Simulation summary

## Be₂RbBO₃F₂ (R32, no. 155)
MACE-MPA-0 (machine-learned potential) results
conventional cell volume (hexagonal axes): 360.9 Å³
number of atoms in the cell: 27

## Li2ZnGeO4 (Pmn21)
r2SCANh results
conventional cell volume: 169.9 Å³
number of formula units Z: 2
volume per atom: 10.62 Å³

## AuSbO₄ (I4̄, no. 82)
HSEsol results
conventional cell volume (12 atoms): 179.7 Å³

## V₂CaBa₂Si₄O₁₄ (P1, no. 1)
r2SCAN+U results
conventional cell volume (23 atoms): 316.2 Å³
volume per atom: 13.75 Å³

## Zn₄AgLa₅ (P4/mmm, no. 123)
r2SCAN meta-GGA results
conventional cell volume: 267.1 Å³
number of atoms in the cell: 10

## RbMnAlTe3 (Cmcm)
r2SCAN+rVV10 results
conventional cell volume (24 atoms): 779.8 Å³

## SnZrTe (P4/nmm, no. 129)
r2SCAN meta-GGA results
conventional cell volume: 147.3 Å³
number of formula units Z: 2

## Bi₃SbSe₂Te₄ (R3m, no. 160)
HSE06+D3(BJ) results
conventional cell volume (hexagonal axes): 900.5 Å³
number of formula units Z: 3

## C15 Co₂Nb
r2SCAN meta-GGA results
conventional cell volume: 296.8 Å³
number of formula units Z: 8

## InGa2AlAs4 (P-42m)
DFT-LDA results
conventional cell volume (8 atoms): 188.0 Å³

## TiGaCl6 (R3)
rVV10 results
conventional cell volume (hexagonal axes, 24 atoms): 573.4 Å³

## MnBF₅ (Cmc2₁, no. 36)
r2SCAN+U results
conventional cell volume: 417.2 Å³
number of atoms in the cell: 28